Calculated properties

Ga₆O₁₄Sr₅ (space group P2₁/c, monoclinic), for T = 600 K / DFT-r2SCAN / median free path (heat carriers): 4.3 nm / median speed (heat carriers): 2.3 km/s / median lifetime (heat carriers): 1.6 ps
LaSnF7 (space group P21/c), at 300 K / DFT-r2SCAN / median free path (heat carriers): 18 nm / median speed (heat carriers): 2.6 km/s / median lifetime (heat carriers): 7.5 ps
CoMnO₁₂V₄ (space group P1, triclinic), for T = 300 K / r2SCAN+U / median free path (heat carriers): 5.1 nm / median speed (heat carriers): 2.5 km/s / median lifetime (heat carriers): 2.3 ps
defect spinel O₈Ti₃Zn₂, for T = 600 K / DFT-r2SCAN / median free path (heat carriers): 54 nm / median speed (heat carriers): 3.6 km/s / median lifetime (heat carriers): 14 ps
BKO₈S₂ (space group P4/ncc, tetragonal), for T = 300 K / DFT-r2SCAN / median free path (heat carriers): 8.7 nm / median speed (heat carriers): 2.7 km/s / median lifetime (heat carriers): 3.2 ps
CaFeOSe (space group Pnma, orthorhombic), for T = 300 K / DFT-r2SCAN / median free path (heat carriers): 41 nm / median speed (heat carriers): 2.3 km/s / median lifetime (heat carriers): 15 ps
double perovskite Ca₂CoO₆W, for T = 300 K / r2SCAN+U / median free path (heat carriers): 29 nm / median speed (heat carriers): 3.1 km/s / median lifetime (heat carriers): 7.7 ps
IrO2F (space group Cc), at 300 K / DFT-r2SCAN / median free path (heat carriers): 61 nm / median speed (heat carriers): 3.3 km/s / median lifetime (heat carriers): 17 ps